AFQMC on cohesion (with the RPA's size correction) run on Sr3CaCl4F4 (space group P4mm, no. 99) finished: cohesive energy by AFQMC = 4.88 eV per atom, share of the cohesive energy that comes from correlation = 23 %
AFQMC on cohesion (with the RPA's size correction) run on ordered Sr0.5Ca0.5F2 (space group Cmc21, no. 36) finished: cohesive energy by AFQMC = 5.255 eV per atom, share of the cohesive energy that comes from correlation = 23 %
AFQMC on cohesion (with the RPA's size correction) run on MgTeO4 (space group P21/c, no. 14) finished: cohesive energy by AFQMC = 4.269 eV per atom, share of the cohesive energy that comes from correlation = 51 %
AFQMC on cohesion (with the RPA's size correction) run on GaAlN2 (space group P3m1) finished: cohesive energy by AFQMC = 5.21 eV per atom, share of the cohesive energy that comes from correlation = 39.1 %